CuScTe2 (C2/m), at 300 K
functional: r2SCAN+rVV10
frequency below which heat is carried (50%): 37 cm-1
frequency below which heat is carried (90%): 105 cm-1

FeAsP (#14), T = 300 K
functional: r2SCAN
frequency below which heat is carried (50%): 111 cm-1
frequency below which heat is carried (90%): 220 cm-1

Li3As (P63/mmc), at 300 K
functional: r2SCAN
frequency below which heat is carried (50%): 72 cm-1
frequency below which heat is carried (90%): 154 cm-1

ZrMo₂O₈ (#12), T = 300 K
functional: r2SCAN+rVV10
frequency below which heat is carried (50%): 56 cm-1
frequency below which heat is carried (90%): 280 cm-1

MnTi(PO4)2 (P21/m), at 300 K
functional: r2SCAN+U
frequency below which heat is carried (50%): 62 cm-1
frequency below which heat is carried (90%): 187 cm-1

Nd₂O₃ (#206), T = 600 K
functional: r2SCAN
frequency below which heat is carried (50%): 44 cm-1
frequency below which heat is carried (90%): 106 cm-1

bcc Cr, T = 600 K
functional: r2SCAN
frequency below which heat is carried (50%): 187 cm-1
frequency below which heat is carried (90%): 258 cm-1

Zr₂N₂Se (#194), T = 300 K
functional: r2SCAN
frequency below which heat is carried (50%): 103 cm-1
frequency below which heat is carried (90%): 200 cm-1

K₂AuP (#63), T = 300 K
functional: r2SCAN+rVV10
frequency below which heat is carried (50%): 35 cm-1
frequency below which heat is carried (90%): 125 cm-1

TbPS (#62), T = 600 K
functional: r2SCAN
frequency below which heat is carried (50%): 67 cm-1
frequency below which heat is carried (90%): 149 cm-1

RbAuO (#139), T = 300 K
functional: r2SCAN
frequency below which heat is carried (50%): 28 cm-1
frequency below which heat is carried (90%): 68 cm-1

α-Ca₂P₂O₇, T = 300 K
functional: r2SCAN
frequency below which heat is carried (50%): 63 cm-1
frequency below which heat is carried (90%): 236 cm-1

ordered BaSe₀.₂S₀.₈ (#71), T = 300 K
functional: r2SCAN+rVV10
frequency below which heat is carried (50%): 35 cm-1
frequency below which heat is carried (90%): 85 cm-1

CsLuS₂ (#194), T = 600 K
functional: r2SCAN+rVV10
frequency below which heat is carried (50%): 51 cm-1
frequency below which heat is carried (90%): 108 cm-1

MnAl₂SeS₃ (#1), T = 600 K
functional: r2SCAN
frequency below which heat is carried (50%): 45 cm-1
frequency below which heat is carried (90%): 92 cm-1

ordered Ba₀.₅Sr₀.₅As (#189), T = 300 K
functional: r2SCAN+rVV10
frequency below which heat is carried (50%): 49 cm-1
frequency below which heat is carried (90%): 102 cm-1